According to r2SCAN, intermetallic Ca₃Rh in Pnma has a unscreened plasma energy of free electrons of 2.62 eV, a least unscreened plasma energy over polarisations of 2.32 eV, a lowest plasmon of 8.53 eV, a plasmonic quality −ε1/ε2 at 633 nm of 0.36, a sunlight absorbed by an opaque piece of 42 % and a daylight through a 10 nm film of 40 %.
At the r2SCAN level, intermetallic Ba₃Mg₂In₇ in R-3m shows a unscreened plasma energy of free electrons of 4.36 eV, a least unscreened plasma energy over polarisations of 3.83 eV, a lowest plasmon of 10.41 eV, a plasmonic quality −ε1/ε2 at 633 nm of 0.51, a sunlight absorbed by an opaque piece of 32 % and a daylight through a 10 nm film of 22 %.